DFT results

| Crystal | Symmetry | Functional | Result |
|---|---|---|---|
| rock-salt GdN | - | HSEsol | unit-cell volume 120.5 Å³; number of formula units Z 4 |
| fluorite-type NiSi$_{2}$ | - | DFT-r2SCAN | unit-cell volume (Z = 4) 155.8 Å³ |
| Na2S4SbSc | P2/m, no. 10 | DFT-r2SCAN | unit cell volume 171.8 Å³; number of formula units Z 1 |
| ordered Sb$_{2}$S$_{1.5}$Te$_{1.5}$ | C2/m | PET-MAD-S 1.6 (machine-learned potential) | cell volume 600.9 Å³; number of atoms in the cell 20 |
| ZrTaN$_{2}$ | P3m1 | DFT-PBE | unit cell volume 57.03 Å³; number of atoms in the cell 4 |
| ScBi$_{3}$O$_{7}$ | C222$_{1}$ | DFT-r2SCAN | unit cell volume (44 atoms) 623.5 Å³; volume per atom 14.17 Å³ |
| YAgSSe | R-3m | DFT-r2SCAN | volume of the conventional unit cell (hexagonal axes) 560.3 Å³; number of atoms in the cell 24 |
| Lu$_{2}$CaO$_{4}$ | Fd$\bar{3}$m | MACE-MPA-0+D3(BJ) (machine-learned potential) | cell volume 825.1 Å³; number of formula units Z 8 |
| La$_{2}$MgSiSe$_{6}$ | R$\bar{3}$ | SevenNet-l3i5 (machine-learned potential) | volume of the conventional unit cell (hexagonal axes, Z = 3) 771.7 Å³ |
| vacancy-ordered double perovskite Rb2PtBr6 | Fm-3m | r2SCAN+rVV10 | unit cell volume (Z = 4) 1108 Å³ |
| Hf2ZrGeSi2N8 | C2 | DFT-PBE | volume of the conventional unit cell 341.4 Å³; number of formula units Z 2; volume per atom 12.19 Å³ |
| Tl$_{3}$Zn$_{3}$Ag$_{2}$ | R32 | DFT (LDA) | conventional cell volume (hexagonal axes, Z = 3) 458.5 Å³; volume per atom 19.11 Å³ |
| chalcopyrite SnMgAs$_{2}$ | - | DFT (LDA) | conventional cell volume (Z = 4) 428.3 Å³ |
| Fe$_{2}$Mn$_{5}$ | C2/c | DFT-PBEsol | volume of the unit cell 284.4 Å³; number of formula units Z 4 |
| KRbO | F$\bar{4}$3m | DFT-r2SCAN | unit cell volume (12 atoms) 284.2 Å³ |
| TaGe | P63/mmc | MACE-MPA-0 (machine-learned potential) | conventional cell volume 67.12 Å³; number of atoms in the cell 4; volume per atom 16.78 Å³ |
| Al$_{2}$CoMn | I4/mmm | DFT-r2SCAN | volume of the conventional unit cell (8 atoms) 100.3 Å³ |
| MoNbS$_{4}$ | R3m | optB88-vdW | unit cell volume (hexagonal axes) 338.6 Å³; number of formula units Z 3; volume per atom 18.81 Å³ |
| AuRbS$_{2}$ | P4/mbm | DFT (LDA) | cell volume V (8 atoms) 195.0 Å³; volume per atom 24.37 Å³ |
| Sn5Se2Te3 | R-3m | DFT-r2SCAN | cell volume V (hexagonal axes) 905.7 Å³; number of formula units Z 3; volume per atom 30.19 Å³ |
| InRu$_{4}$Sc$_{5}$ | P4/mmm | r2SCAN+SOC | unit-cell volume (Z = 1) 175.4 Å³ |
| W$_{2}$Se$_{3}$S | Cm | PET-MAD-S 1.6+D3(BJ) (machine-learned potential) | cell volume V 479.9 Å³; number of formula units Z 4; volume per atom 20.00 Å³ |
| K3Cl2Br | Immm | PBE+D3(BJ) | unit cell volume (Z = 2) 388.4 Å³; volume per atom 32.37 Å³ |
| Pb$_{4}$AlAu$_{3}$Sr$_{2}$ | P$\bar{4}$m2 | DFT-r2SCAN | unit cell volume (Z = 1) 271.3 Å³; volume per atom 27.13 Å³ |
| ordered Cd$_{0.6}$Hg$_{0.4}$Se | Imm2 | DFT-HSE06 | unit-cell volume 584.9 Å³; number of atoms in the cell 20 |
| Al$_{2}$SbAs | P4/mmm | HSE03 | volume of the conventional unit cell 83.52 Å³; number of formula units Z 1 |
| Rh$_{2}$NiTi | P4/mmm | DFT-r2SCAN | cell volume V 52.56 Å³; number of atoms in the cell 4 |
| InRhTiO5 | Pna21 | r2SCAN+U | unit-cell volume 343.0 Å³; number of formula units Z 4; volume per atom 10.72 Å³ |
| Cr$_{2}$GaNaO$_{8}$ | C2/m | DFT-HSE06 | cell volume 324.7 Å³; number of formula units Z 2 |
| Pt | - | DFT (LDA) | volume of the conventional unit cell 59.13 Å³; number of atoms in the cell 4 |
| SrLiB$_{2}$ | I4/mmm | r2SCAN+rVV10 | volume of the unit cell 277.3 Å³; number of formula units Z 4 |
| Y2NiCu | Amm2 | DFT-PBEsol | unit cell volume (8 atoms) 160.2 Å³ |